Computed values

| crystal | symmetry | system | method | result |
|---|---|---|---|---|
| NaCl-type scandium monoarsenide | - | - | r2SCAN meta-GGA | Drude ħω_p (rms average over x, y and z) 2.579 eV; directionally averaged resistivity–mean free path product 53.12 10⁻¹⁶ Ω m²; VRH Poisson's ratio 0.227; longitudinal sound speed in the polycrystalline material 5.982 km s⁻¹; transverse acoustic velocity v_T in polycrystalline form 3.553 km s⁻¹; θ_D from elastic constants 427.9 K |
| Rb2Al2Sb2O7 | P-3m1 | - | HSE06 hybrid DFT | formation energy per atom -2.19 eV/atom |
| LiScTe2 | P-3m1 | - | r2SCAN meta-GGA | formation energy per atom -1.36 eV/atom |
| Ge1 N2 Na2 | Ibam, #72 | - | HSE06 hybrid DFT | formation energy per atom -0.13 eV/atom |
| Ra2SrBr6 | P-6 | - | r²SCAN, of the electrons alone | birefringence magnitude 0.012; refractive index (RI) 1.852 |
| Rb2TaNbO6 | C2/m | - | r2SCAN meta-GGA | mass per unit volume 5.39 g/cm³; energy relative to the most stable decomposition products 4 meV/atom; atomisation energy per atom 6.08 eV/atom |
| Ti2AgAl | I4/mmm | on the lattice of Ti2CuAl | DFT (PBE) | net magnetic moment μ 0.00 μB per atom |
| Ag1 Na1 O1 | I4/mmm, #139 | - | DFT (PBE) | mass per unit volume 4.55 g/cm³; energy relative to the most stable decomposition products -38 meV/atom; atomisation energy per atom 3.06 eV/atom |